Simulation summary

HfCr<sub>2</sub>N [Cmmm] | mBEEF | near-Fermi-level density of states (DOS, window half-width ≈ 0.2 eV) 0.836 states/eV per atom | mean Fermi velocity ⟨v<sub>F</sub>⟩ 2.407 10⁵ m/s
Zr<sub>3</sub>AgZn<sub>2</sub> [P4/mmm] | r²SCAN | near-Fermi-level density of states (DOS, window half-width ≈ 0.2 eV) 0.594 states/eV per atom